Calculated properties

Compound & Space group & Functional & Elastic constant (C11) [GPa] & Elastic constant (C12) [GPa] & Elastic constant (C13) [GPa] & Elastic constant (C33) [GPa] & Elastic constant (C44) [GPa] & Elastic constant (C66) [GPa] \\
\hline
ScPdSn4 & I4/mcm & r2SCAN & 130 & 54.1 & 48.4 & 107 & 21.1 & 37.0 \\